| compound | symmetry | functional | result |
|---|---|---|---|
| tetragonal CaPd₂Si₂ | I4/mmm | PBEsol | lowest zone-center optical phonon frequency (negative if imaginary) 118.0 cm-1; average linear thermal expansion coefficient at 300 K 12.07 ppm/°C; Grüneisen constant γ at 300 K 1.860; heat capacity at 300 K under constant pressure 118.20 J/(mol K); absolute entropy at 298.15 K 151.60 J/(mol K) |
| CsBiSe2 | R-3m | PBEsol | lowest zone-center optical phonon frequency (negative if imaginary) 45.22 cm-1; average linear thermal expansion coefficient at 300 K 17.88 ppm/°C; in-plane (⊥ c) coefficient of linear thermal expansion at 300 K 17.98 ppm/°C; c-axis coefficient of thermal expansion (CTE) at 300 K 17.67 ppm/°C; Grüneisen constant γ at 300 K 1.522; heat capacity at 300 K under constant pressure 100.44 J/(mol K) |